Crystal & Symmetry & System & Method & Result & experiment \\
\hline
BaAu4Bi4 & P42/nmc & - & r2SCAN+rVV10 & distance to the convex hull 61 meV atom⁻¹; atomisation energy per atom 3.33 eV per atom; electronic DOS g(EF) 0.46 per eV per atom; unrenormalised electronic heat capacity coefficient 9.81 mJ/(mol K²); calculated density 11.67 g/cm3; E_form (SOC) -0.215 eV per atom & - \\
tetragonal Ba3S6Ti2 & I4/mmm & - & PBEsol+DMFT & Sommerfeld parameter γ 25.06 mJ/(mol K²) & - \\
Ta2NbIn & P4/mmm & on the lattice of Zr2NbIn & PBEsol+DMFT & Sommerfeld parameter γ 5.732 mJ/(mol K²) & - \\
orthorhombic AlGa2Mo3Sb3 & Fmm2 & -2.4% biaxial strain in the (100) plane & PBEsol+DMFT & Sommerfeld parameter γ 2.610 mJ/(mol K²) & - \\
HfTa2B6 & P6/mmm & - & r2SCAN meta-GGA & distance to the convex hull 38 meV atom⁻¹; atomisation energy per atom 7.42 eV per atom; electronic DOS g(EF) 0.24 per eV per atom; unrenormalised electronic heat capacity coefficient 5.04 mJ/(mol K²); calculated density 11.96 g/cm3; E_form (SOC) -0.811 eV per atom & - \\
orthorhombic CaIn2Pd & Cmcm & element: In & r2SCAN, harmonic, at constant volume & constant-volume heat capacity at 298 K (r2SCAN, harmonic approximation) 96.8 J/(mol K) & - \\
orthorhombic Cu2Ga3Hf2 & Cmcm & - & r2SCAN meta-GGA & distance to the convex hull 21 meV atom⁻¹; atomisation energy per atom 4.56 eV per atom; electronic DOS g(EF) 0.22 per eV per atom; unrenormalised electronic heat capacity coefficient 3.64 mJ/(mol K²); calculated density 10.31 g/cm3; E_form (SOC) -0.410 eV per atom & - \\
orthorhombic BaO15V10 & Cmce & - & r2SCAN+U & vibrational entropy S_vib at T = 50 K 18 J/(mol K); vibrational entropy S_vib at T = 100 K 81 J/(mol K); vibrational entropy S_vib at T = 200 K 257 J/(mol K); vibrational entropy S_vib at T = 298 K 432 J/(mol K); vibrational entropy S_vib at T = 600 K 819 J/(mol K); vibrational entropy S_vib at T = 1000 K 1134 J/(mol K) & - \\
monoclinic GaPd4Pt3 & C2/m & - & r2SCAN meta-GGA & distance to the convex hull 35 meV atom⁻¹; atomisation energy per atom 4.77 eV per atom; electronic DOS g(EF) 1.13 per eV per atom; unrenormalised electronic heat capacity coefficient 21.36 mJ/(mol K²); calculated density 15.04 g/cm3; E_form (SOC) -0.234 eV per atom & - \\
tetragonal Ca2In2Mg2N & I41/amd & - & r2SCAN meta-GGA & distance to the convex hull 42 meV atom⁻¹; atomisation energy per atom 3.08 eV per atom; electronic DOS g(EF) 0.21 per eV per atom; unrenormalised electronic heat capacity coefficient 3.50 mJ/(mol K²); calculated density 4.12 g/cm3 & - \\
rhombohedral Ba7Fe5Ge2O20 & R-3m & - & r2SCAN+U & distance to the convex hull 12 meV atom⁻¹; electronic DOS g(EF) 0.06 per eV per atom; unrenormalised electronic heat capacity coefficient 5.1 mJ/(mol K²); calculated density 5.97 g/cm3 & - \\
SrFe4Cm3O12 & Pm & - & r2SCAN+U & distance to the convex hull 16 meV atom⁻¹; electronic DOS g(EF) 0.16 per eV per atom; unrenormalised electronic heat capacity coefficient 0.46 ×10⁻⁴ k_B/K per atom; calculated density 8.78 g/cm3; total magnetic moment 6.97 μB per formula unit; E_form (SOC) -2.571 eV per atom & - \\
hexagonal BaO & P63/mmc & started as wurtzite & DFT (PBEsol) & frequency of the lowest Γ-point optical mode (negative values denote imaginary frequencies) 75.37 cm^-1; coefficient of linear expansion at 300 K averaged over the three principal axes 9.620 10⁻⁶/K; linear thermal expansion coefficient perpendicular to the c axis at 300 K 5.330 10⁻⁶/K; linear thermal expansivity along c at 300 K 18.20 10⁻⁶/K; Grüneisen constant γ at 300 K 1.135; Cp at 300 K 46.80 J/(mol K) & BaO (Fm-3m): linear thermal expansion coefficient = 17.8 10⁻⁶/K (mean), linear thermal expansion coefficient = 12.8 10⁻⁶/K, Grüneisen parameter = 1.56, heat capacity = 47.3 J/(mol K) (298.15 K); BaO (NaCl type, Fm-3m): linear thermal expansion coefficient = 12.8 10⁻⁶/K (mean coefficient on heating, labelled alpha-1000) \\
tetragonal Ga2PtTi3 & P4/mmm & - & r2SCAN meta-GGA & distance to the convex hull 19 meV atom⁻¹; atomisation energy per atom 4.92 eV per atom; electronic DOS g(EF) 0.46 per eV per atom; unrenormalised electronic heat capacity coefficient 6.48 mJ/(mol K²); calculated density 8.54 g/cm3; E_form (SOC) -0.681 eV per atom & - \\
triclinic Ni7Ta3 & P-1 & - & r2SCAN meta-GGA & distance to the convex hull 21 meV atom⁻¹; atomisation energy per atom 5.95 eV per atom; electronic DOS g(EF) 0.63 per eV per atom; unrenormalised electronic heat capacity coefficient 14.8 mJ/(mol K²); calculated density 12.72 g/cm3; E_form (SOC) -0.314 eV per atom & - \\
tetragonal Au5BiGe & P4/mmm & - & r2SCAN meta-GGA & distance to the convex hull 147 meV atom⁻¹; atomisation energy per atom 3.18 eV per atom; electronic DOS g(EF) 0.43 per eV per atom; unrenormalised electronic heat capacity coefficient 7.07 mJ/(mol K²); calculated density 14.61 g/cm3; E_form (SOC) 0.171 eV per atom & - \\
hcp Ru & P63/mmc & - & PET-OMAD-S (machine-learned potential) & frequency of the lowest Γ-point optical mode (negative values denote imaginary frequencies) 207.0 cm^-1; coefficient of linear expansion at 300 K averaged over the three principal axes 5.768 10⁻⁶/K; linear thermal expansion coefficient perpendicular to the c axis at 300 K 3.927 10⁻⁶/K; linear thermal expansivity along c at 300 K 9.448 10⁻⁶/K; Grüneisen constant γ at 300 K 1.966; Cp at 300 K 23.18 J/(mol K) & linear thermal expansion coefficient = 6.4 10⁻⁶/K (hcp), linear thermal expansion coefficient = 6.7 10⁻⁶/K (hcp, in the basal plane, 300 K), linear thermal expansion coefficient = 8.8 10⁻⁶/K (hexagonal, along c, 323 K), heat capacity = 23.7 J/(mol K) (273 to 373 K, mean over the range) \\
hexagonal AlPd2Sc & P63/mmc & - & r2SCAN meta-GGA & distance to the convex hull 41 meV atom⁻¹; atomisation energy per atom 4.88 eV per atom; electronic DOS g(EF) 0.68 per eV per atom; unrenormalised electronic heat capacity coefficient 6.36 mJ/(mol K²); calculated density 6.96 g/cm3 & - \\
rhombohedral AlBaCaPt & R3m & - & r2SCAN+rVV10 & distance to the convex hull 106 meV atom⁻¹; atomisation energy per atom 4.22 eV per atom; electronic DOS g(EF) 0.75 per eV per atom; unrenormalised electronic heat capacity coefficient 7.08 mJ/(mol K²); calculated density 5.07 g/cm3; E_form (SOC) -0.637 eV per atom & - \\
tetragonal NNiSr2Zn & P4/mmm & - & r2SCAN meta-GGA & distance to the convex hull 128 meV atom⁻¹; atomisation energy per atom 3.28 eV per atom; electronic DOS g(EF) 0.45 per eV per atom; unrenormalised electronic heat capacity coefficient 5.30 mJ/(mol K²); calculated density 4.94 g/cm3 & - \\
orthorhombic Ag2FeSe4Sn & Pmn21 & - & r2SCAN+rVV10 & heat capacity at 50 K and constant volume 88.0 J/(mol K); heat capacity at 100 K and constant volume 146.4 J/(mol K); heat capacity at 200 K and constant volume 182.4 J/(mol K); heat capacity at 298 K and constant volume 191.2 J/(mol K); heat capacity at 600 K and constant volume 197.6 J/(mol K); heat capacity at 1000 K and constant volume 198.4 J/(mol K) & - \\
cubic In3S4 & Fd-3m & - & r2SCAN meta-GGA & distance to the convex hull 74 meV atom⁻¹; atomisation energy per atom 3.39 eV per atom; electronic DOS g(EF) 0.32 per eV per atom; unrenormalised electronic heat capacity coefficient 5.25 mJ/(mol K²); calculated density 4.66 g/cm3 & - \\
hexagonal GeHf & P63/mmc & - & r2SCAN meta-GGA & distance to the convex hull 38 meV atom⁻¹; atomisation energy per atom 5.78 eV per atom; electronic DOS g(EF) 0.12 per eV per atom; unrenormalised electronic heat capacity coefficient 0.58 mJ/(mol K²); calculated density 10.61 g/cm3; E_form (SOC) -0.655 eV per atom & - \\
monoclinic Ba3Ga2Pd & C2/c & - & r2SCAN meta-GGA & distance to the convex hull 15 meV atom⁻¹; atomisation energy per atom 3.17 eV per atom; electronic DOS g(EF) 0.47 per eV per atom; unrenormalised electronic heat capacity coefficient 6.66 mJ/(mol K²); calculated density 5.40 g/cm3 & - \\
tetragonal Ag2Au2InMgSc2 & P-4m2 & - & r2SCAN meta-GGA & distance to the convex hull 35 meV atom⁻¹; atomisation energy per atom 3.63 eV per atom; electronic DOS g(EF) 0.46 per eV per atom; unrenormalised electronic heat capacity coefficient 8.72 mJ/(mol K²); calculated density 9.27 g/cm3; E_form (SOC) -0.555 eV per atom & - \\
hexagonal As3MnRh6Si & P-6m2 & - & r2SCAN meta-GGA & distance to the convex hull 5 meV atom⁻¹; atomisation energy per atom 5.08 eV per atom; electronic DOS g(EF) 0.41 per eV per atom; unrenormalised electronic heat capacity coefficient 10.6 mJ/(mol K²); calculated density 9.49 g/cm3 & - \\
Sm3Ga5O12 & Ia-3d & - & r2SCAN meta-GGA & heat capacity at 50 K and constant volume 52 J/(mol K); heat capacity at 100 K and constant volume 152 J/(mol K); heat capacity at 200 K and constant volume 304 J/(mol K); heat capacity at 298 K and constant volume 384 J/(mol K); heat capacity at 600 K and constant volume 464 J/(mol K); heat capacity at 1000 K and constant volume 486 J/(mol K) & - \\
monoclinic B2Ba2O6Sr & C2/m & - & r2SCAN meta-GGA & vibrational entropy S_vib at T = 50 K 25 J/(mol K); vibrational entropy S_vib at T = 100 K 81 J/(mol K); vibrational entropy S_vib at T = 200 K 177 J/(mol K); vibrational entropy S_vib at T = 298 K 249 J/(mol K); vibrational entropy S_vib at T = 600 K 402 J/(mol K); vibrational entropy S_vib at T = 1000 K 530 J/(mol K) & - \\
cubic Laves phase SrPd2 & Fd-3m & - & r2SCAN, quasi-harmonic to first order, at constant pressure, with the electrons' part, if any & r2SCAN isobaric heat capacity at 300 K 75.3 J/(mol K) & - \\
rhombohedral In3Te2 & R-3m & - & r2SCAN+rVV10 & distance to the convex hull 15 meV atom⁻¹; atomisation energy per atom 2.93 eV per atom; electronic DOS g(EF) 0.33 per eV per atom; unrenormalised electronic heat capacity coefficient 3.85 mJ/(mol K²); calculated density 6.61 g/cm3; E_form (SOC) -0.331 eV per atom & - \\
tetragonal La6MgSn & P4/mmm & - & r2SCAN meta-GGA & distance to the convex hull 31 meV atom⁻¹; atomisation energy per atom 3.86 eV per atom; electronic DOS g(EF) 1.32 per eV per atom; unrenormalised electronic heat capacity coefficient 24.88 mJ/(mol K²); calculated density 6.14 g/cm3 & - \\
Eu2CuN2 & I4/mmm & - & r2SCAN meta-GGA & distance to the convex hull 0.0 meV atom⁻¹; atomisation energy per atom 4.51 eV per atom; electronic DOS g(EF) 0.95 per eV per atom; unrenormalised electronic heat capacity coefficient 11.20 mJ/(mol K²); calculated density 8.15 g/cm3 & - \\